cubic TiTaFeCo(1 1 0) (space group F-43m, cubic), d_slab = 4.2 Å; PBEsol+DMFT; linear specific heat coefficient γ: 12.392 mJ/(mol K²)
cubic BaMoO3, biaxial ε_∥ = +1.2%, (001) plane; PBEsol+DMFT; linear specific heat coefficient γ: 8.830 mJ/(mol K²)
rhombohedral Sr2PtCo3 (space group R-3m, rhombohedral); PBEsol+DMFT; linear specific heat coefficient γ: 206.46 mJ/(mol K²)
rhombohedral ordered CrTa0.5Nb0.5C2(11-20) (space group R-3m, rhombohedral), d_slab = 4.6 Å; PBEsol+DMFT; linear specific heat coefficient γ: 12.052 mJ/(mol K²)